First-principles data

[r²SCAN+rVV10] orthorhombic CoSi2Bi (space group Pmmn, #59): cell volume (8 atoms) = 147.3 Å³
[SevenNet-l3i5 (machine-learned potential)] trigonal BiAuAs (space group P3m1, #156): unit-cell volume = 73.83 Å³, number of formula units Z = 1
[PET-OMAD-S (machine-learned potential)] orthorhombic B4AsSb3 (space group Amm2, #38): unit cell volume (16 atoms) = 267.9 Å³
[GGA-PBEsol] hexagonal InN (indium(III) nitride) (space group P-6m2, #187): cell volume = 26.08 Å³, number of formula units Z = 1, volume per atom = 13.04 Å³